DFT results

According to r²SCAN+rVV10, from the elastic constants, MgBeTe2 (I-42d) has a vL (polycrystal) of 4.25 km s⁻¹, a vt (polycrystal) of 2.29 km s⁻¹ and a ΘD (elastic) of 250 K.
According to DFT (r2SCAN), orthorhombic ZrCrP(100) surface (No. 62) (top layer Zr, then Cr) has a γ_surf of 2.30 J/m2.
At the DFT (r2SCAN) level, monoclinic Y2Ta4Co3C3 (No. 15) shows a net magnetization of 0.11 μB/atom.
At the DFT (r2SCAN) level, Zn3BeSe4 (I-42m) (at 600 K) shows a size of cubic forces relative to harmonic forces in per cent for classical thermal motion of 28, a percent 4-phonon contribution to τ⁻¹ of heat-carrying phonons of 23 and an off-diagonal contribution to lattice thermal conductivity in percent of 2.